Formula	Space group	Theory	Remark	Result
Cs$_3$ErAs$_2$	Ia$\bar{3}$	DFT-r2SCAN	4f moments left out	total spin moment 0.00 μB/formula unit
Ag$_2$HgBr$_4$	Cmmm	r2SCAN+rVV10	-	magnetic moment 0.00 μB/formula unit
Ca4P2O	I4/mmm	vdW-DF-cx	-	net magnetic moment per formula unit 0.00 μB
Heusler MnRh2Ge	Fm-3m	DFT-r2SCAN	-	magnetic moment 5.02 μB per formula unit
SrHfSe$_3$	Pnma	HSE06+D3	-	total spin moment 0.00 μB/formula unit
Ti$_2$B$_2$Sb	P$\bar{6}$m2	DFT-PBE	-	net magnetic moment per formula unit 0.00 μB
ZrAu$_2$	I4/mmm	DFT-PBE	-	magnetic moment 0.00 μB/formula unit
MgCoNi	Imma	DFT-r2SCAN	-	total spin moment 2.08 μB per formula unit